{"compound": "Li2Fe2B2O7", "space_group": "P-31c", "method": "PBE+U", "cell volume [Å³]": 302.6, "number of formula units Z": 2}
{"compound": "Li2Ca4SiTe3", "space_group": "Pmmn, #59", "method": "r²SCAN", "volume of the conventional unit cell [Å³]": 549.0, "number of atoms in the cell": 20, "volume per atom [Å³]": 27.45}
{"compound": "YbPt5", "space_group": "P6/mmm, #191", "method": "TPSS", "volume of the unit cell [Å³]": 108.1, "number of formula units Z": 1}
{"compound": "AgO (silver(II) oxide)", "space_group": "Pm-3m, #221", "method": "r²SCAN", "conventional cell volume (Z = 3) [Å³]": 79.02}